At the PET-OMat-S (machine-learned potential) level, a Cd dopant on a Sn site (Cd_{Sn}) in Zr6AuSn (No. 200) (1 of 4 replaced) shows a substitution energy of 1.25 eV.
At the HSE06 level, BaPtZn (No. 194) (under uniaxial strain of +2% in the [11-20] direction, other dimensions fixed) shows a density of states within about 0.2 eV of the Fermi level of 0.356 states/eV per atom, an energy relative to the unstrained cell of 3.097 meV/atom and a uniaxial stress, positive in tension of 1.858 GPa.
According to r²SCAN, AgZrGe2O7 (No. 5) has a hole mass (at 6° from the normal to the bc plane) of 2.4 m_e, a hole mass (at 6° from c) of 5.8 m_e and a hole mass (along b) of 22 m_e.
At the r²SCAN level, Mg3Ir4Ge4 (No. 71) shows a field gradient Vzz (Ge) of -12.7 ×10²¹ V/m², a field gradient's asymmetry (Ge) of 0.46, a quadrupole coupling size (Ge) of 60.0 MHz and a highest NQR line (Ge) of 9.83 MHz.